Simulation summary

[r²SCAN] MgB4 [Pnma, No. 62]: percent change of axes for 1 percent of volume (a) = 0.50, percent change of axes for 1 percent of volume (b) = 0.29, percent change of axes for 1 percent of volume (c) = 0.21
[r²SCAN] GaAl2V3O12 (116) [I-4, No. 82]: surface energy = 0.8 J/m²
[r²SCAN with HSE06 band edges] AgCuAl2S4 [I-42m, No. 121], F_{S} defect, at the defect's most favorable μ limit: formation energy with Fermi level at valence band top (charge +1) = 0.76 eV, formation energy with Fermi level at valence band top (charge 0) = 2.67 eV, formation energy with Fermi level at valence band top (charge -1) = 3.74 eV, formation energy with Fermi level at valence band top (charge -2) = 7.18 eV
[r²SCAN+rVV10] C13H11BrN2O [P-1, No. 2]: shear modulus = 3.4 GPa, Young's modulus = 9.4 GPa, Poisson ratio = 0.36, density = 1.75 g/cm³, hydrostatic bulk modulus = 10.6 GPa, universal anisotropy index = 9.1